DFT results

crystal & symmetry & system & method & remark & result \\
\hline
triclinic CaSi$_2$B$_2$O$_8$ & P$\bar{1}$, No. 2 & - & r2SCAN meta-GGA & - & formation energy -2.83 eV per atom \\
Ca2AuP & R3m & - & optB88-vdW & - & minimum optical phonon frequency ω$_{min}$ at the Γ point (imaginary modes negative) 74.78 cm-1 \\
orthorhombic Sr$_2$CuF$_6$ & Cmce, No. 64 & - & r²SCAN and HSE06 & - & high-frequency dielectric constant 2.17; lattice contribution to the static dielectric constant 4.22; index of refraction (n) 1.47; birefringence 0.016; optical reflectivity at photon energies below E$_g$ 0.037; electronic contribution to the polarizability 9.01 Å³ per formula unit \\
trigonal Zn$_6$S$_3$Se$_2$Te & P3m1, No. 156 & - & DFT (PBEsol) & - & volume per atom 21.6 Å³ per atom \\
rhombohedral Ba$_3$ScRhO$_6$ & R$\bar{3}$c, No. 167 & absolute temperature 300 K & r2SCAN meta-GGA & - & lattice thermal conductivity 6.1 W/(m K); k$_L$ (no isotope scattering) 6.1 W/(m K); κ$_{lat}$ (grain size 100 nm) 4.3 W/(m K); phonon thermal diffusivity D$_{ph}$ 2.7 mm²/s; volumetric heat capacity at constant volume 2.25 MJ/(m³ K); heat-capacity-weighted anharmonic phonon linewidth as a percentage of frequency 1.5 \\
hexagonal Be$_5$Zr & P6/mmm, No. 191 & - & rMS-RPBEl & - & volume per atom 10.6 Å³ per atom \\
tetragonal Pr$_2$Pt$_2$In & P4/mbm, No. 127 & - & r2SCAN meta-GGA & 4f levels left out & computed band gap in the presence of spin-orbit coupling 0.00 eV \\
orthorhombic Sr$_2$Pt$_4$Ga$_3$Si & C222, No. 21 & Zn$_\text{Ga}$ (4-fold site), 1 out of 9 & DFT (PBEsol) & - & substitutional energy 0.37 eV \\